Calculated properties

* ZrCoGaAl4 [P4/mmm]: r2SCAN total magnetic moment per formula unit 0.00 μB
* LaB2O4Cl [C2]: r2SCAN net magnetic moment 0.00 μB/formula unit